First-principles data

According to the Bethe-Salpeter equation for an X-ray absorption spectrum (on r2SCAN's bands), Rb2GeBr2F4 (I4/mmm) has a BSE absorption cross-section at the first F K-edge peak of 1.52 Mb.